Simulation summary

ReO3-type scandium fluoride / PBEsol (remark: doubtful) / conduction-band effective mass: 1.55 m0